Simulation summary

HSE06+D3 predicts that CO2 (P42/mnm) (1.5 GPa) (remark: doubtful: two programs disagree under rVV10) has a volume strain εV of -12.36 %.